First-principles data

Crystal; Symmetry; Method; Energy to give off O2 [eV per molecule]; Mass that the first step gives off as O2 [%]
KOsO4; I41/a; r²SCAN; 2.06; 5.5